[DFT (r2SCAN)] I in the Ag matrix: concentration coefficient of the stacking fault energy (SFE) = -3.227 mJ/m² per at.%, SFE of the solute-free matrix = 18.212 mJ/m², volume change per solute atom = 17.072 Å^3
[DFT (r2SCAN)] Pd in the Cu matrix: concentration coefficient of the stacking fault energy (SFE) = 1.20 mJ/m² per at.%, SFE of the solute-free matrix = 51.1 mJ/m², volume change per solute atom = 4.03 Å^3